{"formula": "ZnRhF6", "sg": "No. 163", "xc": "r2SCAN meta-GGA", "average net Bader charge per Zn atom [e]": 1.58, "average net Bader charge per Rh atom [e]": 2.05, "average net Bader charge per F atom [e]": -0.60}
{"formula": "FrGdTe4", "sg": "No. 125", "xc": "r²SCAN+rVV10 shifted to the HSE06 gap", "RI (long-wavelength limit)": 3.00, "electronic dielectric constant": 8.98, "index of refraction at 589 nm": 3.83, "birefringence Δn at long wavelengths": 0.808, "birefringence at 589 nm": 1.740, "direct absorption edge (α = 1 μm⁻¹) [eV]": 1.73}